Calculated properties

LDA predicts that KMgSb (#129) has a unit cell volume of 179.5 Å³ and a number of atoms in the cell of 6. HSE predicts that Ti4PdAu (#65) has a unit cell volume of 196.9 Å³ and a number of formula units Z of 2. rev-vdW-DF2 predicts that NiP2GeSe6 (#5) has a unit cell volume (Z = 2) of 463.0 Å³ and a volume per atom of 23.15 Å³. GGA-PBEsol predicts that nickel monosilicide (#59) has a unit cell volume (Z = 2) of 45.23 Å³. r²SCANh gives LiZnAlP2 (I212121) a unit cell volume (20 atoms) of 349.4 Å³. SevenNet-l3i5 (machine-learned potential) gives CaCu2Si2 (#139) a unit cell volume (10 atoms) of 163.0 Å³. LDA gives TiIrSi2 (#26) a unit cell volume (Z = 2) of 109.3 Å³. HSE predicts that CaMgTi4O8 (#38) has a unit cell volume (Z = 2) of 286.4 Å³.